First-principles data

MnNiAl2 (P4/mmm) by r2SCAN+rVV10 → volume of the unit cell (Z = 1) 50.33 Å³
CO₅Pb₃ (No. 62) by r2SCAN+rVV10 → volume of the unit cell 1143 Å³, number of atoms in the cell 72, volume per atom 15.87 Å³
Ca₂GeO₄ (No. 40) by vdW-DF-cx → volume of the unit cell (28 atoms) 372.7 Å³
Co₃Fe (No. 139) by SevenNet-l3i5 (machine-learned potential) → volume of the unit cell (Z = 2) 86.32 Å³
Pt₂S₆SeTeTi₂ (No. 1) by rVV10 → volume of the unit cell 250.8 Å³, number of formula units Z 1
Al₂Sb₂Sr₄Te₃ (No. 194) by r2SCAN+rVV10 → volume of the unit cell (Z = 2) 739.2 Å³
Zn3In3AsP2Te3 (Cm) by HISS → volume of the unit cell 653.2 Å³, number of formula units Z 2
BClH₅N (No. 36) by LDA → volume of the unit cell 274.8 Å³, number of atoms in the cell 32